Calculated properties

compound, space group, method, calculated least direct gap [eV]
CrP2O6, No. 15, HSE06 hybrid DFT, 3.65